Computed values

formula  space group  theory  plasma energy [eV]  rms Fermi velocity ⟨v_F²⟩^(1/2) [×10⁵ m/s]  resistivity–mean free path product (ρλ) [×10⁻¹⁶ Ω m²]  minimum plasma energy ħω_p [eV]  plasma frequency along the direction where it is highest [eV]  product of resistivity and electron mean free path along the most favourable axis [×10⁻¹⁶ Ω m²]
Sc2Mo4Si5  Ibam  r2SCAN  2.29  2.66  27.6  1.51  3.17  16.2
barium silver germanide BaAgGe  Imm2  r2SCAN  2.02  4.92  64.2  1.65  2.26  53.4
intermetallic SrLaRh2In4  Amm2  r2SCAN  3.69  5.43  20.7  3.57  3.92  17.7
intermetallic ScPdPtCu  I-4m2  r2SCAN  4.98  7.19  14.6  4.52  5.80  10.7